Within PET-MAD-S 1.6 (machine-learned potential), Zn2Ba4Sb3P [No. 8] is found to have a volume of the unit cell (20 atoms) of 678.6 Å³.
Within PBEsol, Ir2CaSr [No. 26] is found to have a unit cell volume of 204.8 Å³ and a number of formula units Z of 2.
Ag3Pd2Sn [C2] was studied in PET-OMAD-S (machine-learned potential), where its cell volume (Z = 2) equals 198.7 Å³ and its volume per atom equals 16.56 Å³.
Mg3As2 [No. 12] was studied in optB88-vdW, where its volume of the unit cell (Z = 2) equals 218.0 Å³.
Ca2GeS3 [No. 164] was studied in HSE06, where its unit cell volume equals 133.5 Å³ and its number of formula units Z equals 1.
Within SevenNet-l3i5 (machine-learned potential), Zn7Ir3 [No. 12] is found to have a cell volume of 289.0 Å³ and a number of atoms in the cell of 20.
Ni6InSn [P4/mmm] was studied in PBE, where its cell volume (Z = 1) equals 104.1 Å³.
AgI [No. 216] was studied in PBE+D3, where its unit cell volume (Z = 4) equals 275.0 Å³ and its volume per atom equals 34.37 Å³.
SrIBr [No. 129] was studied in PBE, where its volume of the unit cell (6 atoms) equals 234.9 Å³.
Within r2SCAN, CrNiIr [P21/m] is found to have a unit cell volume (6 atoms) of 74.34 Å³.
NiW [No. 51] was studied in MS-PBEl, where its unit cell volume (4 atoms) equals 51.86 Å³.
In3CuPd2La3 [No. 189] was studied in PET-OMAD-S (machine-learned potential), where its unit-cell volume (9 atoms) equals 206.5 Å³.
NaF [No. 194] was studied in PET-MAD-S 1.6 (machine-learned potential), where its conventional cell volume (4 atoms) equals 59.07 Å³.
SrGaAl2Si [P-3m1] was studied in r2SCAN, where its cell volume (10 atoms) equals 232.3 Å³ and its volume per atom equals 23.23 Å³.
Pt2Zn4GaSi [P-62m] was studied in r2SCAN, where its volume of the conventional unit cell equals 367.7 Å³ and its number of atoms in the cell equals 24.
Within LDA, NbHfC2 [No. 123] is found to have a cell volume V of 45.50 Å³ and a number of atoms in the cell of 4.
RbICl [No. 8] was studied in HSE06, where its cell volume V equals 568.7 Å³ and its number of atoms in the cell equals 12.
Within PBE, SnTi2PbO6 [No. 123] is found to have a unit cell volume of 124.0 Å³ and a number of formula units Z of 1.
Sn2PtIrMn2 [No. 115] was studied in TM, where its cell volume equals 114.3 Å³, its number of atoms in the cell equals 6 and its volume per atom equals 19.04 Å³.
ZnPb4S4Se [No. 160] was studied in PBEsol, where its unit-cell volume (hexagonal axes) equals 919.8 Å³ and its number of atoms in the cell equals 30.
PtPdSe4 [No. 29] was studied in MACE-MPA-0 (machine-learned potential), where its unit cell volume equals 483.6 Å³ and its number of formula units Z equals 4.
Fe5Ta3B2 [No. 127] was studied in r2SCAN, where its volume of the conventional unit cell (Z = 2) equals 226.8 Å³ and its volume per atom equals 11.34 Å³.
AlGaS3 [No. 8] was studied in PBEsol, where its volume of the unit cell equals 375.4 Å³ and its number of atoms in the cell equals 20.
Within r2SCAN+rVV10, Ag2Cu3Al2 [C2/m] is found to have a unit cell volume (14 atoms) of 193.2 Å³.
YCaRbCl6 [No. 163] was studied in r2SCAN+rVV10, where its cell volume V equals 582.3 Å³ and its number of formula units Z equals 2.
Ag3Y3Ba2NaTe9 [No. 63] was studied in r2SCAN, where its unit cell volume equals 2315 Å³ and its number of formula units Z equals 4.
Pd8Sb2S [No. 12] was studied in r2SCAN, where its conventional cell volume (22 atoms) equals 358.4 Å³.
Within r2SCAN, In2MgLiP3 [No. 119] is found to have a volume of the unit cell (Z = 2) of 314.3 Å³.
B2 AlNi [No. 221] was studied in PET-MAD-S 1.6 (machine-learned potential), where its volume of the conventional unit cell (2 atoms) equals 23.47 Å³.
Within PBE+D3(BJ), MoWO4 [No. 8] is found to have a unit-cell volume of 137.6 Å³, a number of atoms in the cell of 12 and a volume per atom of 11.47 Å³.
Within r2SCAN, K2CsHSe2O8 [No. 8] is found to have a unit cell volume of 479.8 Å³ and a number of formula units Z of 2.
OsPdAs [F-43m] was studied in PBEsol, where its cell volume (Z = 4) equals 189.2 Å³.